First-principles data

compound; space group; functional; remark; result
GaCdLiS₃; Cm; HSE06; -; magnetic moment 0.00 μB per formula unit
MoZr₂₆O₅₄; Fm3̄m; r2SCAN; the magnetic order is undecided; total magnetic moment 2.00 μB/formula unit